Calculated properties

BaTiWO6 in Pmc21 by r2SCAN+rVV10 => volume of the conventional unit cell 235.3 Å³, number of atoms in the cell 18, volume per atom 13.07 Å³
rock-salt calcium sulfide by PBEsol => volume of the conventional unit cell 178.6 Å³, number of formula units Z 4
Ta4Cr2C3As3 in C2/c by r2SCAN => volume of the conventional unit cell (48 atoms) 650.9 Å³, volume per atom 13.56 Å³
Mg2PdH2 in I4/mmm by PBEsol => volume of the conventional unit cell (10 atoms) 116.9 Å³